Computed values

## GaAl2P2Sb in I-4m2, No. 119, In substitutional on Ga, 1 in every 5 substituted
HSE06 results
remark: doubtful: it includes the strain energy of another functional's geometry
substitution energy: 0.2 eV

## DyAgCu4 in F-43m, Fe substituting for Cu, 1 in 16
PBEsol results
remark: doubtful
substitution energy: 0.9 eV

## M'-type YTaO4, Bi substitutional on Ta, 1 in every 4 substituted
HSE06 results
substitution energy: 8.4 eV

## Ga3AlNP3 in Pmm2, No. 25, In substitutional on Al, 1 in every 4 substituted
r2SCAN results
substitution energy: 1.1 eV

## GeBi2Te4 in R-3m, No. 166, P substitutional on Bi, 1 in every 8 substituted
PET-OMat-S (machine-learned potential) results
remark: doubtful: it includes the strain energy of another functional's geometry
substitution energy: 1.0 eV

## In5Ga2P2As5 in Cm, No. 8, S substitutional on P (next to 1 Ga and 3 In), 1 in every 6 substituted
r2SCAN+D3(BJ)-ATM results
remark: doubtful: it includes the strain energy of another functional's geometry
substitution energy: 0.0 eV

## CdCN2 in R-3m, No. 166, Ru substitutional on Cd, 1 in every 8 substituted
LDA results
remark: doubtful: it includes the strain energy of another functional's geometry
substitution energy: 1.5 eV

## Cu2GeSSe2 in Cm, No. 8, Ga substitutional on Ge, 1 in every 5 substituted
HSE06 results
substitution energy: -1.0 eV

## V-Al compound VAl2 in Fddd, No. 70, Zn substitutional on Al (next to 8 Al and 4 V), 1 in every 32 substituted
r2SCAN results
substitution energy: 0.1 eV

## MgSc4In3 in Pmma, Zr substituting for Sc (site 2 of 2), 1 in 16
r2SCAN results
substitution energy: 0.4 eV

## InGa5As4Sb2 in Pmm2, No. 25, Ge substitutional on Ga (site 3 of 5), 1 in every 10 substituted
r2SCAN results
substitution energy: 1.4 eV

## Y2VPO8 in I-4m2, Ge substituting for P, 1 in 4
HSE06 results
remark: doubtful: it includes the strain energy of another functional's geometry
substitution energy: 6.2 eV

## Ir-Co-Ni-Al compound Ir2CoNiAl4 in P4/mmm, No. 123, Au substitutional on Ni, 1 in every 4 substituted
HSE06 results
remark: doubtful
substitution energy: 1.0 eV

## MnGa2O4 (manganese gallium oxide) in I-4, No. 82, Sn substitutional on Ga (site 2 of 2), 1 in every 10 substituted
r2SCAN results
substitution energy: 2.7 eV

## rock-salt GaN in Fm-3m, V substituting for Ga, 1 in 16
LDA results
remark: doubtful: it includes the strain energy of another functional's geometry
substitution energy: -0.6 eV

## beta-LiFePO4, Ga substitutional on Fe, 1 in every 4 substituted
r2SCAN results
remark: doubtful: the reference from which the result counts may be unsound
substitution energy: 1.1 eV